Calculated properties

Calculations on Zr4Ti2Ga3N3 in C2/c with r2SCAN yield an intraband plasma frequency of 2.84 eV, a Fermi velocity v_F (rms) of 3.53 ×10⁵ m/s, a product of resistivity and mean free path of 23.3 ×10⁻¹⁶ Ω m², a lowest free-carrier plasma energy of 2.51 eV, a maximum Drude plasma frequency of 3.02 eV and a ρ_0λ along the best axis of 21.2 ×10⁻¹⁶ Ω m².
With r2SCAN, we obtain for Y3O3S in R-3 an enthalpy of formation of -3.40 eV per atom.
Calculations on Cu3MgTe4 in P-43m with r2SCAN yield a Te quadrupolar asymmetry parameter η_Q of 0.00.
Calculations on ordered Sn0.5Ge0.5 in F-43m with PET-OMat-S (machine-learned potential) yield a polycrystalline shear modulus in the Voigt-Reuss-Hill approximation of 27.00 GPa, an E_VRH of 67.05 GPa, an elastic constant C11 of 67.44 GPa, an elastic constant C12 of 31.22 GPa, an elastic constant C44 of 35.28 GPa and a Poisson's ratio (Hill) of 0.242.
Calculations on Hf8Ti3Ta5Al12 in Cmm2 with r2SCAN, Reuss's bound at 300 K yield a Reuss bulk modulus K_R at 300 K (r2SCAN) of 136.5 GPa.
Calculations on the (100) surface of Cu5Sn2Te7 in C2 (ending in Te over Cu) with r2SCAN+rVV10 yield an out-of-plane displacement of outer tellurium atoms (positive away from the slab centre) of 0.12 Å.
Calculations on aluminum at the lead position (Al_Pb) (3-fold site) in minium (trilead tetraoxide) (1 in 12) with r2SCAN yield a lattice parameter c of 6.774 Å, a mean distance between the dopant and its 3 nearest neighbours of 1.763 Å and a change in average atomic volume of -4.192 %.
With r2SCAN+rVV10, we obtain for Fm-3m TmN(100) with a Pmc2_1 AlInN2(010) [wurtzite (10-10)] overlayer a W_sep of 1.35 J m-2, a shortest interatomic distance across the interface of 2.33 Å and an interfacial dipole energy of 0.80 eV.